First-principles data

Mg2(acetylenedicarboxylate)(terephthalate)(dabco) was studied in r²SCAN-D4, where its binding energy of NF3 equals 20.5 kJ mol⁻¹, its binding energy of CHF3 equals 38.3 kJ mol⁻¹, its density equals 0.735 g/cm^3 and its maximum free sphere diameter Df equals 5.7 Å.